r2SCAN+rVV10 gives Sb8Se9S3 (space group P-1) a unit cell volume of 1087 Å³, a number of formula units Z of 2 and a volume per atom of 27.18 Å³.
rVV10 gives Ca2TeI2 (space group R-3m) a unit cell volume (hexagonal axes, 15 atoms) of 556.5 Å³.
rev-vdW-DF2 predicts that Al3B5N8 (space group Pmm2) has a unit cell volume (Z = 1) of 165.4 Å³.
EAM (force field) gives Ta5Co (space group Cmmm) a unit cell volume (Z = 2) of 202.5 Å³.
HSE06 gives InAl4PSb4 (space group R3m) a unit cell volume (hexagonal axes) of 855.3 Å³, a number of formula units Z of 3 and a volume per atom of 28.51 Å³.
r2SCAN gives PbY2ZrO6 (space group R3) a unit cell volume (hexagonal axes, 30 atoms) of 438.3 Å³ and a volume per atom of 14.61 Å³.
r2SCAN+rVV10 predicts that K3Nd2SbTe6 (space group C2/m) has a unit cell volume (Z = 2) of 873.1 Å³.
HSE06 gives Pd2PtCu (space group P4/mmm) a unit cell volume of 57.18 Å³, a number of atoms in the cell of 4 and a volume per atom of 14.30 Å³.
r2SCAN predicts that Ni5ZnP (space group P4/mmm) has a unit cell volume of 78.68 Å³ and a number of atoms in the cell of 7.
PET-OMAD-S (machine-learned potential) gives VTaC2 (space group P-6) a unit cell volume (Z = 3) of 127.1 Å³.
r2SCAN predicts that ScZr2N (space group P63/mmc) has a unit cell volume of 147.5 Å³ and a number of atoms in the cell of 8.
r2SCAN predicts that Cd2MgSe2Te (space group P3m1) has a unit cell volume of 181.6 Å³ and a number of atoms in the cell of 6.
PBE predicts that CdPdO2 (space group P4/mmm) has a unit cell volume of 52.15 Å³ and a number of atoms in the cell of 4.
MACE-MPA-0 (machine-learned potential) predicts that HfCo6Si2Ge4 (space group P-6m2) has a unit cell volume of 167.6 Å³ and a number of atoms in the cell of 13.
PET-MAD-S 1.6 (machine-learned potential) gives In4GeBi2S (space group I-42m) a unit cell volume (Z = 2) of 522.6 Å³.
r2SCAN+D3(BJ) gives Ta2SnS4Se2 (space group P3m1) a unit cell volume (9 atoms) of 197.1 Å³ and a volume per atom of 21.90 Å³.
WC predicts that LaYN2 (space group P-1) has a unit cell volume of 262.5 Å³, a number of formula units Z of 4 and a volume per atom of 16.40 Å³.
r2SCAN gives TaW6Ru (space group P4/mmm) a unit cell volume of 126.9 Å³ and a number of formula units Z of 1.
PBEsol gives Mg6Sn2O (space group P-3m1) a unit cell volume (9 atoms) of 170.7 Å³.
r2SCAN+rVV10 gives K2BiInS4 (space group P2/m) a unit cell volume of 202.5 Å³ and a number of formula units Z of 1.
HSE06 gives ScPt5P (space group P4/mmm) a unit cell volume of 107.8 Å³ and a number of formula units Z of 1.
MACE-MPA-0 (machine-learned potential) gives MoW2NbC4 (space group Pmm2) a unit cell volume (Z = 1) of 84.99 Å³.
OFR2 predicts that InGaAl2P4 (space group P-42m) has a unit cell volume (8 atoms) of 171.7 Å³.
LDA predicts that Ta2O5 (space group I4/mmm) has a unit cell volume (Z = 2) of 255.3 Å³.
r2SCAN gives Mn4Co5Ni (space group P4/mmm) a unit cell volume (Z = 1) of 114.9 Å³.
MS0 predicts that Ta2MoC2Si (space group I4mm) has a unit cell volume of 159.6 Å³ and a number of atoms in the cell of 12.
r2SCAN+D3(BJ) gives Er2CCl2 (space group P-3m1) a unit cell volume of 105.5 Å³ and a number of atoms in the cell of 5.
r2SCAN gives MnCu4Au (space group Cmmm) a unit cell volume (12 atoms) of 157.2 Å³.
PBEsol gives MgO (space group R-3m) a unit cell volume (hexagonal axes) of 451.4 Å³ and a number of formula units Z of 24.
PBE predicts that YLuO3 (space group P63/mmc) has a unit cell volume (10 atoms) of 147.6 Å³.
HISS gives Mo3Ni2 (space group C2/m) a unit cell volume (Z = 2) of 131.5 Å³ and a volume per atom of 13.15 Å³.
r2SCAN predicts that NbMoRhAl (space group P4mm) has a unit cell volume of 61.68 Å³ and a number of formula units Z of 1.